Calculated properties

Crystal; Space group; Theory; Unit-cell volume [Å³]; Number of atoms in the cell
In₄AlBPAs₅; Cm, no. 8; PBEsol+D3(BJ); 566.6; 24